DFT results

HSE06 predicts that Cs2RbPtO2 (Pnnm) has a calculated least direct gap of 1.68 eV.
r²SCAN gives EuMoO₄ (I4₁/a, #88) a magnetisation of 0.98 T and a spin polarisation at Fermi level of 100 %.